Calculated properties

crystal  symmetry  functional  remark  result
Li3Al2  R-3m  RPBE  -  volume of the conventional unit cell (hexagonal axes, Z = 3) 250.9 Å³; volume per atom 16.73 Å³
strontium nitride chloride (Sr2NCl)  R-3m  r2SCAN  -  unit cell volume (hexagonal axes) 276.4 Å³; number of atoms in the cell 12; volume per atom 23.03 Å³
AlGa3N4  Amm2  PBE  -  unit cell volume 188.9 Å³; number of formula units Z 2
Pt3Ga2  P-3m1  PBEsol  -  volume of the conventional unit cell (5 atoms) 82.78 Å³
Rb2BrF  P4/mmm  PET-OMAD-S (machine-learned potential)  -  cell volume V (Z = 1) 133.2 Å³
Rb3CrMn2P3  Cmme  r²SCAN+rVV10  -  volume of the unit cell 865.1 Å³; number of formula units Z 4
ZnSnSe  P3m1  PBEsol  -  unit-cell volume (3 atoms) 65.34 Å³
V4GaC2As  P-6m2  PET-OMat-S (machine-learned potential)  -  unit cell volume 96.25 Å³; number of formula units Z 1
Rb2CdBr2F2  I4/mmm  r²SCAN+rVV10  -  unit-cell volume 345.9 Å³; number of atoms in the cell 14; volume per atom 24.71 Å³
Sc3RhC4  Immm  r2SCAN  -  unit cell volume (16 atoms) 185.3 Å³
Sn6O  P-31m  r²SCAN-L  -  conventional cell volume 171.9 Å³; number of formula units Z 1; volume per atom 24.55 Å³
InGaSSe  Pmn21  r2SCAN  doubtful: it relaxed to a cell whose proportions differ from the given one's by over 8%  unit cell volume 199.7 Å³; number of formula units Z 2
PbCrO4  I41/a  OFR2  -  unit-cell volume 330.4 Å³; number of formula units Z 4
CdZnSn2Sb4  I-4  SevenNet-l3i5 (machine-learned potential)  -  conventional cell volume (16 atoms) 551.8 Å³; volume per atom 34.48 Å³
GdTlS2  R-3m  r2SCAN  -  unit-cell volume (hexagonal axes, Z = 3) 321.8 Å³
Sn2SSe  Pmn21  rVV10  -  cell volume 219.7 Å³; number of formula units Z 2
Sc3SiSe2  Immm  PET-MAD-S 1.6 (machine-learned potential)  -  unit cell volume (12 atoms) 248.0 Å³
Lu2Sc4Al2N  I4/mmm  HSE06  -  unit cell volume (Z = 2) 369.2 Å³
Sc2Re2BC2  P1  SevenNet-0 (machine-learned potential)  -  volume of the conventional unit cell (14 atoms) 184.2 Å³; volume per atom 13.16 Å³
Al2In2PAsSb2  Amm2  HSE06  -  conventional cell volume (16 atoms) 446.1 Å³
Cu2HgSiSeTe3  Cm  HSE06  -  conventional cell volume 428.1 Å³; number of atoms in the cell 16
Ga4N3P  Pm  PET-MAD-S 1.6+D3(BJ) (machine-learned potential)  -  volume of the unit cell (8 atoms) 105.4 Å³
SrZn2Sb2  Pnma  r²SCAN+rVV10  -  volume of the conventional unit cell (20 atoms) 520.0 Å³
MoNiAl2  Fm-3m  LDA  -  cell volume V (16 atoms) 208.1 Å³